Computed values

I₆ScY in No. 5
functional: r2SCAN+rVV10 shifted to the HSE06 gap
long-wavelength refractive index: 2.14
high-frequency relative permittivity: 4.59
refractive index at a wavelength of 589 nm: 2.26
long-wavelength birefringence: 0.046
birefringence Δn at 589 nm: 0.066
Abbe number Vd: 12

ordered Rb₂Se₀.₅Te₀.₅ in No. 166, biaxially strained by -2.4% in the (112̄0) plane
functional: DFT (r2SCAN)
lowest optical phonon frequency at Γ (imaginary shown as negative): 32.92 1/cm
average electronic part of the relative permittivity: 3.181
static refractive index n(0) averaged over directions: 1.784